- HgSrBr$_4$ in I4$_1$/a, No. 88: r2SCAN+rVV10 energy above hull 22 meV/atom, cohesive energy 2.90 eV/atom, density 5.28 g/cm³, formation energy with spin-orbit coupling -1.457 eV/atom
- PtTl$_3$Rb$_3$O$_8$ in R$\bar{3}$m, No. 166: r²SCAN energy above hull 1 meV/atom, cohesive energy 3.55 eV/atom, density 7.68 g/cm³, formation energy with spin-orbit coupling -1.075 eV/atom
- Mg$_2$K$_2$CsF$_7$ in I4/mmm, No. 139: r²SCAN energy above hull 42 meV/atom, cohesive energy 4.41 eV/atom, density 3.65 g/cm³
- CdLa$_2$O$_4$ in C2/m, No. 12: r²SCAN energy above hull 41 meV/atom, cohesive energy 5.85 eV/atom, density 6.13 g/cm³
- SnMgPb$_2$Cl$_8$ in P2/m, No. 10: r2SCAN+rVV10 energy above hull 76 meV/atom, cohesive energy 3.35 eV/atom, density 4.10 g/cm³, formation energy with spin-orbit coupling -1.462 eV/atom
- C$_{18}$H$_{20}$ in P$\bar{1}$, No. 2: r2SCAN+rVV10 energy above hull 107 meV/atom, cohesive energy 4.94 eV/atom, density 1.22 g/cm³
- Tb2O(SeO3)2 in P42/ncm: r²SCAN (remark: 4f levels left out) energy above hull 0.0 meV/atom, density 6.66 g/cm³
- GeVB$_2$O$_6$ in R$\bar{3}$, No. 148: r2SCAN+U energy above hull 38 meV/atom, density 4.46 g/cm³
- Ac$_2$CN$_3$I in Cmmm, No. 65: r²SCAN energy above hull 0.0 meV/atom, cohesive energy 5.67 eV/atom, density 6.94 g/cm³, formation energy with spin-orbit coupling -1.333 eV/atom
- HgKBr$_2$Cl in P2$_1$/m, No. 11: r2SCAN+rVV10 energy above hull 17 meV/atom, cohesive energy 2.41 eV/atom, density 4.59 g/cm³, formation energy with spin-orbit coupling -1.223 eV/atom
- Rh$_2$Na$_2$GeS$_6$ in C2/m, No. 12: r²SCAN energy above hull 0.0 meV/atom, cohesive energy 3.99 eV/atom, density 4.03 g/cm³
- UGa$_2$InCl$_8$ in P2/m, No. 10: r2SCAN+rVV10 energy above hull 206 meV/atom, cohesive energy 3.49 eV/atom, density 3.37 g/cm³, formation energy with spin-orbit coupling -1.400 eV/atom
- HoTb$_2$Tl$_3$Te$_6$ in C2/m, No. 12: r2SCAN+rVV10 (remark: 4f levels left out) energy above hull 0.0 meV/atom, density 7.58 g/cm³, formation energy with spin-orbit coupling -1.200 eV/atom
- Ca2CrTa2O8 in P-1: r2SCAN+U energy above hull 135 meV/atom, density 6.25 g/cm³, formation energy with spin-orbit coupling -3.070 eV/atom
- LiFe(SeO4)Cl in P21/m: r2SCAN+U energy above hull 67 meV/atom, density 3.50 g/cm³
- SrK$_2$I$_2$Cl$_2$ in I4/mmm, No. 139: r2SCAN+rVV10 energy above hull 95 meV/atom, cohesive energy 3.46 eV/atom, density 2.94 g/cm³, formation energy with spin-orbit coupling -2.121 eV/atom
- C$_{17}$H$_{12}$F$_3$NO$_2$ in P$\bar{1}$, No. 2: r2SCAN+rVV10 energy above hull 285 meV/atom, cohesive energy 5.21 eV/atom, density 1.58 g/cm³
- CrSrKBr$_6$ in P$\bar{3}$1c, No. 163: r2SCAN+U+rVV10 energy above hull 62 meV/atom, density 3.63 g/cm³
- IrK$_2$Cs$_2$O$_6$ in C2/m, No. 12: r²SCAN energy above hull 82 meV/atom, cohesive energy 3.69 eV/atom, density 4.67 g/cm³, formation energy with spin-orbit coupling -1.226 eV/atom
- Nb$_2$UCsO$_8$ in P$\bar{3}$m1, No. 164: r2SCAN+U energy above hull 99 meV/atom, density 4.32 g/cm³
- CaHfAs$_2$O$_8$ in C2/m, No. 12: r²SCAN energy above hull 30 meV/atom, cohesive energy 5.45 eV/atom, density 4.90 g/cm³, formation energy with spin-orbit coupling -2.370 eV/atom
- PdAgLiBr$_6$ in P$\bar{3}$1c, No. 163: r2SCAN+rVV10 energy above hull 15 meV/atom, cohesive energy 2.66 eV/atom, density 5.18 g/cm³
- AgLiH$_2$F$_8$ in P$\bar{1}$, No. 2: r2SCAN+rVV10 energy above hull 28 meV/atom, cohesive energy 2.89 eV/atom, density 3.40 g/cm³
- CsScCl4 in Pbcn: r2SCAN+rVV10 energy above hull 62 meV/atom, cohesive energy 4.18 eV/atom, density 2.48 g/cm³
- C$_{12}$H$_8$N$_4$S in C2/c, No. 15: r2SCAN+rVV10 energy above hull 266 meV/atom, cohesive energy 5.25 eV/atom, density 1.61 g/cm³
- SnSe$_2$ in R$\bar{3}$m, No. 166: r2SCAN+rVV10 energy above hull 6 meV/atom, cohesive energy 3.39 eV/atom, density 5.72 g/cm³, formation energy with spin-orbit coupling -0.433 eV/atom [measured: SnSe2 (P-3m1): cohesive energy 3.03 eV per atom (heats of formation), formation enthalpy -124.7 kJ/mol (298 K); SnSe2 (trigonal, P-3m1): density 6.01 g/cm³]
- ordered ZnSe$_{0.2}$S$_{0.8}$ in P3m1, No. 156: r²SCAN energy above hull 11 meV/atom, cohesive energy 3.12 eV/atom, density 4.39 g/cm³
- SnTl$_2$Cl$_5$F in I4mm, No. 107: r2SCAN+rVV10 energy above hull 20 meV/atom, cohesive energy 3.22 eV/atom, density 5.19 g/cm³, formation energy with spin-orbit coupling -1.441 eV/atom
- PtLaI in P$\bar{3}$m1, No. 164: r2SCAN+rVV10 energy above hull 0.0 meV/atom, cohesive energy 5.38 eV/atom, density 7.88 g/cm³, formation energy with spin-orbit coupling -1.414 eV/atom
- LaBaF$_5$ in P4/mmm, No. 123: r²SCAN energy above hull 29 meV/atom, cohesive energy 5.83 eV/atom, density 5.66 g/cm³
- Tl2(HF2)F in Immm: r2SCAN+rVV10 energy above hull 30 meV/atom, cohesive energy 3.44 eV/atom, density 7.18 g/cm³, formation energy with spin-orbit coupling -1.764 eV/atom
- Zn$_2$La$_2$SbAsO$_2$ in P4mm, No. 99: r²SCAN energy above hull 7 meV/atom, cohesive energy 4.75 eV/atom, density 6.54 g/cm³, formation energy with spin-orbit coupling -2.009 eV/atom